Within r²SCAN, Y2FeSn4 in Amm2 is found to have an elastic constant (C11) of 122 GPa, an elastic constant (C12) of 29.6 GPa, an elastic constant (C13) of 51.9 GPa, an elastic constant (C22) of 121 GPa, an elastic constant (C23) of 49.2 GPa and an elastic constant (C33) of 96.0 GPa.

Within r2SCAN + SOC, PdPS in Pbcn, orthorhombic (remark: The undoped crystal's own electrons and holes change the coefficient by 10 μV/K or more up to 10¹⁹ per cm³ at 900 K, and the second set's often at heavier doping and lower temperature too. Those values, of which some even have their sign reversed, hang on the gap, and on giving electrons and holes the same relaxation time. r2SCAN usually makes a gap too narrow. HSE06 gives these bands a gap of 1.80 eV) is found to have a undoped Seebeck coefficient (600 K) of -413 μV/K and a undoped Seebeck coefficient (900 K) of -288 μV/K.

Within r²SCAN, Rh3Ru in Pmmm, orthorhombic (remark: without LO-TO splitting) is found to have a highest zone-center phonon of 229 cm-1.

Within RPBE, a GaPd2Sc(110) slab in Fm-3m, cubic is found to have an adsorption energy of C by RPBE of 2.473 eV, an adsorption energy of CH3 by RPBE of 0.94 eV and an adsorption energy of C less that of CH3 by RPBE of 1.53 eV.

Within HSE12, a Na2KCsTe2(10-10) slab in P-3m1, trigonal (film 4.6 angstroms in thickness) is found to have a surface ionization energy of 3.61 eV.

PdNiGaAl in P4mm was studied in GGA-PBEsol, where its lowest optical phonon at the zone centre (negative if imaginary) equals 105.9 cm⁻¹, its resistivity from phonons at 300 K (in the basal plane) equals 10.57 μΩ cm, its resistivity from phonons at 300 K (along c) equals 12.44 μΩ cm, its electron-phonon coupling constant λ equals 0.491 and its electrons' mean free path at 300 K equals 9.667 nm.

Within r2SCAN+rVV10, CoAl(110) on B-ended MgB2(0001) (aluminium diboride structure) is found to have a work of separation of 4.74 J/m², a work of adhesion (at most twice the metal's surface energy) of 4.74 J/m², a contact angle of 40 degrees and a spacing of 1.78 Å.

Within r2SCAN + SOC, n-type carriers in Pd3NiS4 in P42/m, tetragonal (remark: The undoped crystal's own electrons and holes change the coefficient by 10 μV/K or more up to 10¹⁸ per cm³ at 300 K, up to 10¹⁹ at 600 K and up to 10²⁰ at 900 K, and the second set's often at heavier doping and lower temperature too. Those values hang on the gap, and on giving electrons and holes the same relaxation time. r2SCAN usually makes a gap too narrow. HSE06 gives these bands a gap of 1.06 eV) is found to have a Seebeck coefficient at 600 K (doping 1e+18 per cm³) of -216 μV/K, a Seebeck coefficient at 600 K (doping 1e+19 per cm³) of -235 μV/K, a Seebeck coefficient at 600 K (doping 1e+20 per cm³) of -151 μV/K and a Seebeck coefficient at 600 K (doping 1e+21 per cm³) of -74 μV/K.

A V_Sn center in Sn2ZnO5 in Cmcm, orthorhombic was studied in r2SCAN with HSE06 band edges (remark: further charges may be stable), where its zero phonon line (hole capture at charge -1) equals 1.92 eV and its classical barrier to nonradiative capture (hole capture at charge -1) equals 0.01 eV.

Within r2SCAN+U, CoCaF5 in P21/c, monoclinic is found to have a volume of 13.9 Å³/atom.

SrO in P63/mmc, hexagonal was studied in r²SCAN, where its electron density of states mass equals 1.7 m_e, its effective density of conduction states at 300 K equals 5.7e+19 per cm³, its distance to the next conduction band equals 2.41 eV, its hole mass equals 0.99 m_e, its hole density of states mass equals 1.4 m_e and its effective density of valence states at 300 K equals 4.3e+19 per cm³.

Within HSE06 + SOC, ZnCdSe2 in P-4m2, tetragonal is found to have a undoped conductivity over relaxation time (900 K) of 9.5e-05 ×10¹⁸ per Ω m s.